L12 HfPt3 (Pm-3m) was studied in r²SCAN, where its unit-cell volume equals 64.12 Å³, its number of formula units Z equals 1 and its volume per atom equals 16.03 Å³.
Within PBEsol, Tl3AsSe2S (Cm) is found to have a unit-cell volume (Z = 2) of 379.4 Å³.
nickelphosphide (trinickel phosphide) was studied in vdW-DF3-opt2, where its unit-cell volume (Z = 8) equals 345.9 Å³.
LaPtGe3 (Fmm2) was studied in r²SCAN, where its unit-cell volume equals 405.6 Å³ and its number of atoms in the cell equals 20.